r2SCAN with HSE06 band edges run on FrScSe₂O₈ (P3̄), interstitial O finished: full width at half maximum of the emission band at room temperature for hole capture at charge -2 = 0.68 eV
r2SCAN with HSE06 band edges run on BaTe₄O₉ (C2/c), interstitial Te (remark: further charges may be stable) finished: emission bandwidth at room temperature for electron capture by a center of charge +1 = 0.51 eV
r2SCAN with HSE06 band edges run on fergusonite lutetium niobate, interstitial O finished: emission bandwidth at room temperature for electron capture by a center of charge -1 = 0.65 eV
r2SCAN with HSE06 band edges run on WLi₄O₅ (P1̄), F incorporated on the O sublattice, Wyck. 2i, x/a = 0.28, y/b = 0.01, z/c = 0.25 (remark: further charges may be stable) finished: full width at half maximum of the emission band at room temperature for hole capture at charge 0 = 0.75 eV
HSE run on w-aluminum nitride, P incorporated on the N sublattice (remark: further charges may be stable) finished: emission bandwidth at room temperature for electron capture by a center of charge +1 = 0.58 eV
r2SCAN with HSE06 band edges run on VBiCa₂O₆ (Cmc2₁), Bi vacancy finished: emission bandwidth at room temperature for electron capture by a center of charge -2 = 0.56 eV
r2SCAN with HSE06 band edges run on Ca4TiN4 (P-1), O on N's site, site 2i at 0.12 0.17 0.57 finished: full width at half maximum of the emission band at room temperature for hole capture at charge 0 = 0.47 eV
r2SCAN with HSE06 band edges run on Ba₂AlNbO₆ (barium aluminum niobate) (Fm3̄m), H interstitial defect (remark: further charges may be stable) finished: full width at half maximum of the emission band at room temperature for hole capture at charge 0 = 0.66 eV
r2SCAN with HSE06 band edges run on CdMg₅O₆ (C2/m), N incorporated on the O sublattice, Wyck. 4i, x/a = 0.24, y/b = 0, z/c = 0.77 finished: emission bandwidth at room temperature for electron capture by a center of charge 0 = 0.67 eV
r2SCAN with HSE06 band edges run on BaTi₂O₅ (barium dititanate) (Pnma), F incorporated on the O sublattice, on the 4c site with fractional coordinates (0.1, 0.25, 0.92) (remark: further charges may be stable) finished: full width at half maximum of the emission band at room temperature for hole capture at charge 0 = 0.65 eV
r2SCAN+rVV10 with HSE06 band edges run on CsNb4Br11 (Pmma), Se on Br's site, site 4j at 0.09 0.5 0.22 finished: full width at half maximum of the emission band at room temperature for hole capture at charge -1 = 0.29 eV
r2SCAN+rVV10 with HSE06 band edges run on SbPS₄ (antimony thiophosphate) (P1̄), S-on-Sb antisite defect, Wyck. 2i, x/a = 0.14, y/b = 0.98, z/c = 0.34 finished: emission bandwidth at room temperature for electron capture by a center of charge 0 = 0.49 eV